hybrid DFT (HSE06) predicts that K<sub>4</sub>BaSi<sub>3</sub>O<sub>9</sub> (Ama2) has a theoretical VBM–CBM gap of 6.04 eV.

DFT (PBEsol) predicts that NbW2Pt2Al4 (C222) (at 2 GPa) has a theoretical VBM–CBM gap of 0.00 eV.

GW (G₀W₀@r²SCAN) gives Bi<sub>2</sub>FeGaO<sub>6</sub> (Cm) a theoretical VBM–CBM gap of 3.24 eV.

DFT (PBEsol) gives trirutile-type lithium hexafluorotitanate (+1.6% (100) biaxial strain) a theoretical VBM–CBM gap of 4.55 eV.

hybrid DFT (HSE06) gives SrCaLa<sub>2</sub>Au (P4/mmm) a theoretical VBM–CBM gap of 0.00 eV.

PBEsol+DMFT gives HfTiAg3 (P4mm) a theoretical VBM–CBM gap of 0.00 eV.

HSE06+D3 gives AlNOF<sub>4</sub> (P2<sub>1</sub>) a theoretical VBM–CBM gap of 4.94 eV.

hybrid DFT (HSE06) gives MnTi3Sb2(PO4)6 (P1) a theoretical VBM–CBM gap of 1.44 eV.